DFT results

1. orthorhombic Ag5F (Cmmm, no. 65): r2SCAN unscreened plasma frequency 6.06 eV, square root of the mean-square Fermi velocity 9.96 ×10⁵ m/s, ρ0λ product 13.9 ×10⁻¹⁶ Ω m², plasma frequency along the direction where it is lowest 4.98 eV, maximum plasma energy ħω_p 7.16 eV, ρ0λ along the best axis 9.49 ×10⁻¹⁶ Ω m²
2. orthorhombic Ag4ZnAl (Cmmm, no. 65): r2SCAN unscreened plasma frequency 8.16 eV, square root of the mean-square Fermi velocity 13.1 ×10⁵ m/s, ρ0λ product 9.90 ×10⁻¹⁶ Ω m², plasma frequency along the direction where it is lowest 7.37 eV, maximum plasma energy ħω_p 8.58 eV, ρ0λ along the best axis 9.10 ×10⁻¹⁶ Ω m²